DFT (r2SCAN) gives Si(PO4)(OH) [No. 15] a Fröhlich polaron constant α of conduction electrons of 2.67, an electron polaron binding energy of 209 meV, an e⁻ polaron eff. mass of 0.83 mₑ, a Frohlich coupling strength for holes of 5.49, a hole polaron stabilization energy of 457 meV and an average longitudinal optical (LO) phonon energy of 75 meV.
DFT (r2SCAN) gives cubic K2LiAlF6 [Fm-3m] a Fröhlich polaron constant α of conduction electrons of 4.14, an electron polaron binding energy of 247 meV, an e⁻ polaron eff. mass of 1.5 mₑ, a Frohlich coupling strength for holes of 11.4 and an average longitudinal optical (LO) phonon energy of 56 meV.
DFT (r2SCAN) predicts that Sr3La4O9 (strontium lanthanum oxide) [No. 9] has a Fröhlich polaron constant α of conduction electrons of 5.16, an electron polaron binding energy of 305 meV, an e⁻ polaron eff. mass of 11 mₑ, a Frohlich coupling strength for holes of 6.45 and an average longitudinal optical (LO) phonon energy of 55 meV.
DFT (r2SCAN) predicts that La3UO6Cl3 [No. 176] has a Fröhlich polaron constant α of conduction electrons of 6.75, a Frohlich coupling strength for holes of 3.74, a hole polaron stabilization energy of 182 meV, a polaron-renormalized hole effective mass of 3.6 mₑ and an average longitudinal optical (LO) phonon energy of 46 meV.